First-principles data

## ZrSiSe [P4/nmm]
PBEsol results
net magnetic moment: 0.00 μB/formula unit

## EuPt₅ [#191]
PBEsol results
remark: other calculations of this phase find no net moment
magnetic moment: 6.54 μB/formula unit

## Mg₁₀GeTe₁₂ [#143]
r2SCAN results
net moment: 0.00 μB/formula unit

## Rh₂PdPt [#160]
r2SCAN results
remark: the magnetic order is undecided
total spin moment per formula unit: 0.00 μB

## monoclinic perovskite BiMnO₃ [#15]
LDA results
remark: in its own antiferromagnetic order
magnetic moment: 0.00 μB per formula unit

## low-temperature 4H-SrMnO₃
r2SCAN results
magnetic moment: 0.00 μB/formula unit

## CaTa₂O₄ [#57]
HSE06 results
net magnetic moment: 0.00 μB/formula unit

## Ga₄SnSb₃ [#121]
r2SCAN results
net magnetic moment: 0.00 μB/formula unit

## Nb₇Bi [#229]
r2SCAN results
magnetic moment per formula unit: 0.00 μB

## CaPdSn [Pnma]
r2SCAN results
total spin moment per formula unit: 0.00 μB

## Al3VO7 [R3]
r2SCAN results
magnetic moment: 0.00 μB per formula unit

## HfSiS [#129]
PBEsol results
magnetic moment: 0.00 μB per formula unit

## SrCoGe₃ [#65]
r2SCAN results
magnetic moment per formula unit: 0.00 μB

## CsBe₃SeI₅ [#4]
r²SCAN+rVV10 results
net moment per formula unit: 0.00 μB

## Sc(H₂PO₂)₃ [#148]
r2SCAN results
total spin moment: 0.00 μB/formula unit

## Mn₇CuN₂ [#123]
PBEsol results
remark: doubtful; another spin order may be lower
magnetic moment per formula unit: 5.03 μB

## NiPd₂Te₂ [#72]
r2SCAN results
magnetic moment: 0.00 μB/formula unit

## MgAu2O6 [P-31m]
r²SCAN+rVV10 results
total magnetic moment: 0.00 μB/formula unit

## MnNiAsBr [#156]
revPBE results
remark: another spin order may be lower
total spin moment per formula unit: 3.01 μB

## OsAlO4 [P21/c]
HSE12s results
remark: other calculations of this phase find no net moment
total magnetic moment: 1.00 μB/formula unit

## CsZr2(PO4)3 [R-3c]
r2SCAN results
magnetic moment per formula unit: 0.00 μB

## CuGe2SbTe4 [R3m]
r2SCAN results
net moment: 0.00 μB per formula unit

## Ta₃Co₈Be₃ [#225]
r2SCAN results
remark: the magnetic order is undecided
net magnetic moment per formula unit: 0.00 μB

## VSTe [#10]
r2SCAN results
remark: another spin order may be lower
total spin moment per formula unit: 1.02 μB